Calculated properties

RbS2Tm (R-3m), at 300 K by r2SCAN+rVV10 => 50% thermal conductivity accumulation frequency 59 1/cm, 90% thermal conductivity accumulation frequency 107 1/cm
GaInO7Zn4 (P63/mmc), at 300 K by r2SCAN => 50% thermal conductivity accumulation frequency 81 1/cm, 90% thermal conductivity accumulation frequency 166 1/cm
ZnGa2S4 (P-42m), at 300 K by r2SCAN => 50% thermal conductivity accumulation frequency 56 1/cm, 90% thermal conductivity accumulation frequency 107 1/cm
Al2Se4Te (I4/m), at 600 K by r2SCAN+rVV10 => 50% thermal conductivity accumulation frequency 42 1/cm, 90% thermal conductivity accumulation frequency 130 1/cm
Na2O3Te (P21/c), at 300 K by r2SCAN => 50% thermal conductivity accumulation frequency 47 1/cm, 90% thermal conductivity accumulation frequency 103 1/cm
ordered In0.5Ga0.5N (I-42d), at 300 K by r2SCAN => 50% thermal conductivity accumulation frequency 80 1/cm, 90% thermal conductivity accumulation frequency 190 1/cm
Be2GeO7Pr2 (P-421m), at 600 K by r2SCAN => 50% thermal conductivity accumulation frequency 56 1/cm, 90% thermal conductivity accumulation frequency 148 1/cm
FeSSe (Pmn21), at 600 K by r2SCAN => 50% thermal conductivity accumulation frequency 121 1/cm, 90% thermal conductivity accumulation frequency 238 1/cm
AlO5SrTa (C2/c), at 300 K by r2SCAN => 50% thermal conductivity accumulation frequency 59 1/cm, 90% thermal conductivity accumulation frequency 319 1/cm
AgSc5Se8 (F-43m), at 300 K by r2SCAN+rVV10 => 50% thermal conductivity accumulation frequency 28 1/cm, 90% thermal conductivity accumulation frequency 105 1/cm
B12C2Mg (C2/c), at 300 K by r2SCAN => 50% thermal conductivity accumulation frequency 153 1/cm, 90% thermal conductivity accumulation frequency 422 1/cm
CsCeCdSe3 (Cmcm), at 300 K by r2SCAN+rVV10 => 50% thermal conductivity accumulation frequency 39 1/cm, 90% thermal conductivity accumulation frequency 111 1/cm
MnO2 (P42/m), at 600 K by r2SCAN+U => 50% thermal conductivity accumulation frequency 102 1/cm, 90% thermal conductivity accumulation frequency 287 1/cm
PdSe (P42/m), at 300 K by r2SCAN => 50% thermal conductivity accumulation frequency 37 1/cm, 90% thermal conductivity accumulation frequency 95 1/cm
LiNO3 (R-3c), at 300 K by r2SCAN => 90% thermal conductivity accumulation frequency 195 1/cm
double perovskite CuO6Sr2Te, at 300 K by r2SCAN => 50% thermal conductivity accumulation frequency 65 1/cm, 90% thermal conductivity accumulation frequency 196 1/cm